First-principles data

cubic Y<sub>2</sub>O<sub>3</sub> (Ia-3), beryllium substitutional on yttrium (Be<sub>Y</sub>), 8a site at (0, 0, 0) | r2SCAN with HSE06 band edges | unpaired electrons (charge +3): 0.00 | unpaired electrons (charge +2): 1 | unpaired electrons (charge +1): 0.00 | unpaired electrons (charge 0): 1 | unpaired electrons (charge -1): 0.00
CsLu(SeO3)I2 (P21/m), temperature: 300 | Boltzmann equation in r2SCAN | mean lattice thermal conductivity in r2SCAN at 300 K: 0.66 W/(m K) | lattice thermal conductivity in its worst direction at 300 K by the Boltzmann equation in r2SCAN: 0.33 W/(m K) | ratio of the best direction's lattice thermal conductivity to the worst's at 300 K by the Boltzmann equation in r2SCAN: 2.70 | mean width of the phonons, as a share of their frequency, at 300 K by the Boltzmann equation in r2SCAN: 3.80 % | share of the lattice thermal conductivity that is tunnelling between modes at 300 K by the Boltzmann equation in r2SCAN: 18.00 %
Cu<sub>2</sub>Al<sub>2</sub>SeS<sub>3</sub> (C2), aluminum on the copper site (Al<sub>Cu</sub>), defect formation energy minimized over growth conditions | r2SCAN with HSE06 band edges | formation energy with Fermi level in mid gap: 1.90 eV
β-Ba<sub>2</sub>TiO<sub>4</sub>, titanium vacancy (V<sub>Ti</sub>), defect formation energy minimized over growth conditions | r2SCAN with HSE06 band edges (remark: further charges may be stable) | formation energy with Fermi level in mid gap: 1.96 eV
n = 3 Ruddlesden-Popper Ca<sub>4</sub>Ti<sub>3</sub>O<sub>10</sub> | r2SCAN shifted to the HSE06 gap | refractive index at long wavelengths: 2.14 | electronic permittivity: 4.60 | refractive index at 589 nm: 2.22 | birefringence at long wavelengths: 0.024 | birefringence at 589 nm: 0.025 | Abbe number: 21
SrCa3Ge2 (Pmc21), N on Ge's site, site 2b at 0.5 0.15 0.28, in the growth that favours it most | r2SCAN with HSE06 band edges | formation energy with Fermi level at valence band top (charge +1): 0.98 eV | formation energy with Fermi level at valence band top (charge 0): 1.44 eV | formation energy with Fermi level at valence band top (charge -1): 2.44 eV
PbB<sub>4</sub>O<sub>7</sub> (Pmn2<sub>1</sub>) | DFT-r2SCAN | rms displacement along one axis at 298 K (Pb): 0.085 Å | rms displacement along one axis at 298 K (B): 0.059 Å | rms displacement along one axis at 298 K (O): 0.063 Å
NpTeCl (Pmmn) | r2SCAN+rVV10 | largest spin moment within a sphere: 3.68 μB
Sr<sub>2</sub>Ca<sub>2</sub>Si<sub>3</sub>GeN<sub>4</sub> (Pm) | PET-OMat-S (machine-learned potential) | elastic Debye temperature: 403.3 K
RbKHg<sub>2</sub>As<sub>2</sub> (P-3m1) | r2SCAN+rVV10 | colour CIELAB (L*): 64 | colour CIELAB (a*): -4 | colour CIELAB (b*): -8 | colour CIELAB (C*): 9
FePd<sub>6</sub>Pt<sub>3</sub> (P2<sub>1</sub>/m) | DFT-r2SCAN | nearest neighbours (Fe–Pd): 2.62 Å | nearest neighbours (Pd–Pd): 2.68 Å | nearest neighbours (Pd–Pt): 2.74 Å | nearest neighbours (Pt–Pt): 2.75 Å
cubic BAs (F-43m), complex formed by hydrogen at an interstitial site and an arsenic vacancy (H<sub>i</sub>–V<sub>As</sub>) | DFT-HSE06 (remark: v_As–H_i(0) can rearrange into a lower defect; v_As–H_i can rearrange into a lower defect) | net spin moment (charge 0): 0 μB
MgHfAu<sub>2</sub> (Fm-3m) | DFT-r2SCAN | elastic constant (C11): 164 GPa | elastic constant (C12): 120 GPa | elastic constant (C44): 54.4 GPa
Bi(BF<sub>4</sub>)<sub>3</sub> (P6<sub>3</sub>/m), lead substitutional on bismuth (Pb<sub>Bi</sub>) | DFT-HSE06 (remark: further charges may be stable) | transition level above valence band (+1/-1): 1.66 eV | transition level below conduction band (+1/-1): 6.30 eV
TaCu<sub>5</sub>Al<sub>4</sub> (P4/mmm), constrained to the TaRu<sub>5</sub>Al<sub>4</sub> lattice | DFT-PBEsol | lowest optical phonon at the zone centre (negative if imaginary): 67.78 cm⁻¹
I4/mmm K2HgO2(001) on Fd-3m Si(100) | r2SCAN+rVV10 | shortest distance across: 1.58 Å | interface dipole: -1.76 eV
GaAl<sub>3</sub>P<sub>4</sub> (P-43m), Ga 2p core level, reference: gallium, in space group 64 | DFT-r2SCAN | binding energy from the valence band top: 1116.19 eV | binding energy shift: -0.21 eV | initial state part of the shift: -0.94 eV | screening part of the shift: 0.73 eV
Ti2MoRu (P4/mmm) | DFT-HSE06 | lowest optical phonon at the zone centre (negative if imaginary): 156.7 cm⁻¹
Al<sub>2</sub>GeTe (I-42d), at 4 GPa | DFT-r2SCAN | volume: 25 Å³/atom
Nb contact to InGaAs<sub>2</sub> (001) | r2SCAN with HSE06 band edges (remark: this method failed a lab check: a barrier's change between two contacts on one III–V crystal; this method failed a lab check: a barrier's change between two nitrides or other such compounds on Si or Ge) | electron barrier: -0.02 eV | hole barrier: 0.54 eV
La<sub>6</sub>Ge<sub>2</sub>SbSe<sub>3</sub> (C2/m) | r2SCAN+rVV10 | elastic constant (C11): 143 GPa | elastic constant (C12): 23.1 GPa | elastic constant (C13): 25.1 GPa | elastic constant (C22): 114 GPa | elastic constant (C23): 59.1 GPa | elastic constant (C33): 108 GPa
ScZrZn<sub>2</sub> (Amm2) | DFT-PBEsol | lowest optical phonon at the zone centre (negative if imaginary): 120.0 cm⁻¹
Fe3Pd2 (P4/mmm) | DFT-r2SCAN | interband ε2 (0.5 eV): 37 | interband ε2 (0.75 eV): 39 | interband ε2 (1 eV): 27 | interband ε2 (1.25 eV): 28 | interband ε2 (1.5 eV): 27 | interband ε2 (2 eV): 20
RbHg<sub>2</sub>AuCl<sub>8</sub> (P-1) | r2SCAN+rVV10 | energy above hull: 52 meV/atom | cohesive energy: 2.35 eV/atom | density: 4.53 g/cm³ | formation energy with spin-orbit coupling: -0.966 eV/atom